Sn<sub>2</sub>Zn<sub>2</sub>MgCaSe<sub>8</sub> (space group C2, monoclinic)
functional: PBEsol
unit cell volume (Z = 2): 779.0 Å³

Ag<sub>3</sub>SiSe<sub>4</sub> (space group Pmn2<sub>1</sub>, orthorhombic)
functional: r²SCAN+rVV10
unit cell volume (Z = 2): 379.4 Å³
volume per atom: 23.71 Å³

GaIn<sub>3</sub>N<sub>4</sub> (space group Cm, monoclinic)
functional: PBEsol
unit cell volume: 459.9 Å³
number of formula units Z: 4

WLi<sub>6</sub>KO<sub>6</sub> (space group R-3m, rhombohedral)
functional: r2SCAN
unit cell volume (hexagonal axes): 413.3 Å³
number of formula units Z: 3